Computed values

DFT-r2SCAN gives Ti8Cu3Zn [P4/mmm] a ratio of absorption cross-section to particle volume for a small sphere suspended in water at wavelengths of 400 to 700 nm of 15 μm²/μm³ and a ratio of absorption cross-section to particle volume for a small sphere suspended in water at wavelengths of 700 to 1350 nm of 4.0 μm²/μm³.